Calculations on Al1 Cd1 Lu1 in P$\bar{3}$m1, No. 164 with DFT (r2SCAN) yield a calculated VBM–CBM gap of 0.00 eV.
Calculations on ordered GaSn$_{0.5}$Si$_{0.5}$S$_{3}$ in P1, No. 1 with r2SCAN+rVV10 yield a calculated VBM–CBM gap of 2.89 eV.